Calculated properties

Within GGA-PBEsol, tetragonal GaY$_2$ (I4/mmm) is found to have a cell volume of 152.4 Å³ and a number of formula units Z of 2. Ca3Pb3Ir2O12 (P1) was studied in r²SCAN, where its cell volume (20 atoms) equals 271.4 Å³. Within GGA-PBEsol, monoclinic MoTiSi$_4$ (C2/m) is found to have a cell volume of 333.8 Å³, a number of formula units Z of 4 and a volume per atom of 13.91 Å³. monoclinic CrGeO$_4$ (Cm) was studied in r2SCAN+U, where its cell volume (36 atoms) equals 338.4 Å³. Within r2SCAN+D4, rhombohedral BiLu$_2$SbO$_6$ (R3) is found to have a cell volume (hexagonal axes, 30 atoms) of 483.6 Å³. Within r²SCAN, hexagonal PbYH (P-6m2) is found to have a cell volume of 60.54 Å³ and a number of atoms in the cell of 3. Within HSE, orthorhombic InBiBa$_2$S$_5$ (Cmc2$_1$) is found to have a cell volume (Z = 4) of 995.4 Å³ and a volume per atom of 27.65 Å³. Within PET-MAD-S 1.6 (machine-learned potential), In3AlGaPAs4 (C2) is found to have a cell volume of 1022 Å³ and a number of formula units Z of 4. Ti2Ni (I4/mmm) was studied in r²SCAN, where its cell volume (6 atoms) equals 86.64 Å³. orthorhombic IrNi$_2$Mn$_3$Hf$_6$ (Immm) was studied in GGA-PBEsol, where its cell volume (24 atoms) equals 373.4 Å³. tetragonal Cu$_2$SrSiS$_4$ (I-42m) was studied in GGA-PBEsol, where its cell volume (Z = 2) equals 307.0 Å³ and its volume per atom equals 19.19 Å³. Within GGA-PBEsol, orthorhombic AlCuAg (Imma) is found to have a cell volume of 171.7 Å³ and a number of formula units Z of 4. Within r²SCAN, rhombohedral Bi$_3$LaTe$_6$ (R3m) is found to have a cell volume (hexagonal axes, Z = 3) of 1121 Å³. Within r²SCAN, orthorhombic CoFe$_5$B$_2$ (Amm2) is found to have a cell volume of 159.0 Å³ and a number of formula units Z of 2. hexagonal SnCuPd$_2$ (P-6m2) was studied in PW91, where its cell volume (Z = 1) equals 74.64 Å³. Within r²SCAN, trigonal Al$_2$In$_4$AsP$_5$ (P3m1) is found to have a cell volume (12 atoms) of 292.1 Å³. tetragonal Ca$_3$BN$_3$ (P4/mmm) was studied in LDA, where its cell volume (7 atoms) equals 97.31 Å³ and its volume per atom equals 13.90 Å³. Within GGA-PBEsol, Hg2Zn4S2Te3Se (Cm) is found to have a cell volume of 625.6 Å³ and a number of formula units Z of 2. L21 InPd$_2$Zr was studied in PET-OMat-S (machine-learned potential), where its cell volume equals 290.7 Å³ and its number of formula units Z equals 4. orthorhombic Nb$_2$N$_3$ (Pnma) was studied in r²SCAN, where its cell volume (Z = 4) equals 200.4 Å³. cubic AuSbAs (P2$_1$3) was studied in r²SCAN, where its cell volume (Z = 4) equals 273.7 Å³. monoclinic Sc$_5$YN$_4$ (C2/m) was studied in GGA-PBEsol, where its cell volume equals 290.8 Å³ and its number of atoms in the cell equals 20. tetragonal CuCo (P4/nmm) was studied in PET-OMat-S (machine-learned potential), where its cell volume equals 45.37 Å³ and its number of atoms in the cell equals 4. Within HISS, rhombohedral Zr$_3$Te$_2$Se (R32) is found to have a cell volume (hexagonal axes, 18 atoms) of 402.6 Å³ and a volume per atom of 22.37 Å³.